DFT results

We ran PET-MAD-S 1.6 (machine-learned potential) on Ca4As2BrI (No. 166) and found that its cell volume (hexagonal axes, 24 atoms) is 713.7 Å³ and its volume per atom is 29.74 Å³.
When MgPb2SnTe2S2 (No. 10) is calculated with DFT (LDA), the unit cell volume (Z = 1) is 212.5 Å³.
When CsAlSnSe3 (No. 36) is calculated with DFT-PBE, the cell volume (24 atoms) is 801.1 Å³ and the volume per atom is 33.38 Å³.
We ran r²SCAN+D3(BJ) on V2Se5 (No. 59) and found that its unit cell volume is 396.2 Å³ and its number of formula units Z is 2.
We ran HSEsol on Mo3Pt (No. 10) and found that its unit cell volume (4 atoms) is 60.06 Å³ and its volume per atom is 15.01 Å³.
We ran DFT (r2SCAN) on Li2ZnSiS4 (I-42m) and found that its cell volume is 305.4 Å³, its number of formula units Z is 2 and its volume per atom is 19.09 Å³.
We ran DFT-PBEsol on Pd7Au (No. 225) and found that its unit cell volume is 475.2 Å³ and its number of formula units Z is 4.
When CsRbNi2F6 (No. 225) is calculated with r²SCAN+U, the cell volume is 566.8 Å³ and the number of formula units Z is 4.
We ran PET-OMAD-S (machine-learned potential) on Li2SbNbO6 (R3) and found that its unit cell volume (hexagonal axes) is 314.0 Å³, its number of formula units Z is 3 and its volume per atom is 10.47 Å³.
We ran MACE-MPA-0 (machine-learned potential) on Mg2Sc3Ag (No. 123) and found that its cell volume (6 atoms) is 133.1 Å³ and its volume per atom is 22.18 Å³.
When Bi2CoSnO6 (No. 146) is calculated with r²SCAN+U+rVV10, the cell volume (hexagonal axes, Z = 3) is 396.3 Å³.
We ran DFT (r2SCAN) on CuNi3Au3In3 (P3m1) and found that its volume of the unit cell (Z = 1) is 168.0 Å³.
When In2AlAs3 (Cc) is calculated with DFT-PBEsol, the volume of the conventional unit cell is 630.4 Å³ and the number of formula units Z is 4.
When LuBO3 (lutetium borate) (No. 8) is calculated with DFT-PBE, the volume of the conventional unit cell (30 atoms) is 318.9 Å³.
We ran r²SCAN+rVV10 on Ga4Ge9P10Te3 (Pm-3) and found that its volume of the unit cell is 1072 Å³, its number of atoms in the cell is 52 and its volume per atom is 20.62 Å³.
We ran DFT (r2SCAN) on RbO3Br (No. 160) and found that its conventional cell volume (hexagonal axes, 15 atoms) is 269.7 Å³.
When CrRu3 (No. 44) is calculated with PET-OMat-S (machine-learned potential), the volume of the unit cell (8 atoms) is 106.4 Å³ and the volume per atom is 13.30 Å³.
When YScIn2N4 (No. 123) is calculated with DFT-PBEsol, the unit-cell volume (8 atoms) is 102.1 Å³.
When NaCl-type rubidium hydride is calculated with DFT-PBEsol, the cell volume is 208.2 Å³ and the number of atoms in the cell is 8.
We ran DFT-PBE on FeNi2ZnAl2 (No. 6) and found that its unit cell volume (Z = 2) is 144.2 Å³.
We ran r²SCAN+D3(BJ)-ATM on Sc3WZn2 (No. 123) and found that its unit cell volume (6 atoms) is 109.6 Å³.
We ran DFT (LDA) on TaMoSe4 (No. 10) and found that its conventional cell volume (6 atoms) is 119.9 Å³.
We ran optB88-vdW on LaAg3Al2 (No. 65) and found that its conventional cell volume is 247.7 Å³, its number of atoms in the cell is 12 and its volume per atom is 20.65 Å³.
We ran DFT (r2SCAN) on wurtzite indium nitride (No. 186) and found that its unit cell volume is 62.64 Å³, its number of atoms in the cell is 4 and its volume per atom is 15.66 Å³.